Calculated properties

With HSE06, we obtain for CoSc₇Cl₁₂ (R-3) a calculated least direct gap of 0.67 eV, a calculated band gap with spin-orbit coupling of 0.65 eV and a calculated least direct gap with spin-orbit coupling of 0.67 eV.

With r2SCAN+rVV10, we obtain for CrPSe₃S (C2/m) a field gradient Vzz (S) of 16.9 ×10²¹ V/m², a field gradient's asymmetry (S) of 0.24, a quadrupole coupling size (S) of 28.3 MHz and a highest NQR line (S) of 14.3 MHz.

Calculations on Mn₃Ir (P6₃/mmc) with r²SCAN yield a shear modulus of 56 GPa.

Calculations on KNaNdTaO₅ (P4/nmm) with r2SCANh (remark: 4f levels left out) yield a calculated band gap of 4.76 eV.

Calculations on Ca₄BiAsO (Cmcm) with SevenNet-l3i5+D3(BJ) (machine-learned potential) yield a shear modulus (Hill average) of 18.34 GPa, a Young's modulus (Hill average) of 49.24 GPa, a highest zone-centre vibration of the computed cell of 407.1 cm⁻¹, an energy of mixing from Ca4Bi2O and Ca4As2O in the I4/mmm structure of 23.14 meV/atom, a Poisson's ratio (Hill average) of 0.342 and a longitudinal speed of sound in a polycrystal of 4.127 km/s.

Calculations on SnZnS₂ (P6₃mc) with HSE06 yield a calculated smallest direct gap of 2.212 eV.

Calculations on MgSn₂O₃(100) surface (Pnma) (top layer O, then O and Sn, from the bulk band edges) with r²SCAN yield a surface ionization energy of 4.47 eV.

Calculations on ZnPaCl6 (C2/m) with r2SCAN+rVV10 yield an energy above hull of 71 meV/atom, a cohesive energy of 3.95 eV/atom, a density of 4.05 g/cm³ and a formation energy with spin-orbit coupling of -1.896 eV/atom.